Calculated properties

C15 Fe2Sc by GGA-PBE => cell volume 336.2 Å³, number of atoms in the cell 24
orthorhombic MgSe3Zr [Fddd, No. 70] by r2SCAN+rVV10 => volume of the conventional unit cell 1907 Å³, number of atoms in the cell 80
langbeinite-type thallium cadmium sulfate by vdW-DF3-opt2 => unit cell volume (Z = 4) 1107 Å³
zinc oxide by PBE0 => unit cell volume (4 atoms) 47.68 Å³
triclinic Al2Cu2S2SeTe [P1, No. 1] by GGA-PBEsol => unit-cell volume 333.9 Å³, number of formula units Z 2, volume per atom 20.87 Å³
cubic silver oxide by SevenNet-0 (machine-learned potential) => unit cell volume (6 atoms) 113.2 Å³
rhombohedral Au7Ba12Ca [R-3, No. 148] by r²SCAN => conventional cell volume (hexagonal axes) 2805 Å³, number of atoms in the cell 60
cubic GeMo6Ru [Pm-3, No. 200] by r²SCAN => unit-cell volume (8 atoms) 121.3 Å³, volume per atom 15.16 Å³
monoclinic Ta2TiW [C2, No. 5] by EAM (force field) => cell volume (Z = 2) 138.5 Å³
monoclinic As3CsO6 [P2_1, No. 4] by HSE => unit-cell volume 449.0 Å³, number of atoms in the cell 20, volume per atom 22.45 Å³
triclinic Rh3Sn4 [P-1, No. 2] by HSE => conventional cell volume (Z = 1) 138.1 Å³
YZrNi4Al2 [P-6m2] by HSE12s+SOC => cell volume (8 atoms) 122.2 Å³
monoclinic NbPd2Pt4 [C2/m, No. 12] by r2SCAN+SOC => unit cell volume (14 atoms) 214.7 Å³
tetragonal F6MgPb [P4/mmm, No. 123] by GGA-PBEsol => volume of the conventional unit cell (Z = 1) 143.0 Å³, volume per atom 17.87 Å³
tetragonal Fe5Pb [P4/mmm, No. 123] by r²SCAN => unit cell volume (6 atoms) 86.07 Å³
rhombohedral Be2F5Rb [R3, No. 146] by r2SCAN+rVV10 => unit-cell volume (hexagonal axes, 24 atoms) 340.1 Å³, volume per atom 14.17 Å³
monoclinic Cd6S5Se [Cm, No. 8] by MACE-MPA-0 (machine-learned potential) => cell volume (24 atoms) 646.4 Å³
rhombohedral BiCsTe2 [R-3m, No. 166] by r2SCAN+rVV10 => unit cell volume (hexagonal axes, Z = 3) 484.7 Å³, volume per atom 40.39 Å³
GaGeSb [R-3m] by SG4 => cell volume V (hexagonal axes) 477.3 Å³, number of atoms in the cell 18
trigonal Al2PdPt3Y2 [P3m1, No. 156] by GGA-PBEsol => unit-cell volume 145.9 Å³, number of atoms in the cell 8
GeZrO3 [Pm-3m] by GGA-PBE => cell volume V (5 atoms) 71.06 Å³
tetragonal yttrium dicarbide by optB88-vdW => volume of the unit cell (6 atoms) 82.93 Å³, volume per atom 13.82 Å³
orthorhombic CuS2Sr [Cmcm, No. 63] by GGA-PBEsol => cell volume 356.8 Å³, number of atoms in the cell 16, volume per atom 22.30 Å³
monoclinic N8Pb3Si3 [Pm, No. 6] by WC => conventional cell volume 193.9 Å³, number of formula units Z 1
orthorhombic radium carbonate [Pmmn, No. 59] by r²SCAN => cell volume V (10 atoms) 143.0 Å³
tetragonal CdGaPt2 [P4/mmm, No. 123] by PET-OMat-S (machine-learned potential) => unit-cell volume 65.43 Å³, number of atoms in the cell 4
triclinic Mg2MoSe3 [P-1, No. 2] by r2SCAN+rVV10 => unit cell volume 742.0 Å³, number of formula units Z 6
CInZr2 MAX phase by GGA-PBEsol => unit-cell volume 143.4 Å³, number of formula units Z 2, volume per atom 17.92 Å³
monoclinic Fe3IrNiPt3 [P2/m, No. 10] by GGA-PBEsol => unit cell volume 106.0 Å³, number of atoms in the cell 8, volume per atom 13.24 Å³
gallium antimonide by PET-MAD-S 1.6 (machine-learned potential) => unit cell volume 231.2 Å³, number of atoms in the cell 8
monoclinic AgBi2In8 [C2/m, No. 12] by r²SCAN => unit cell volume (Z = 2) 606.5 Å³
trigonal Al2CuPt [P-3m1, No. 164] by EAM (force field) => conventional cell volume (Z = 1) 66.80 Å³, volume per atom 16.70 Å³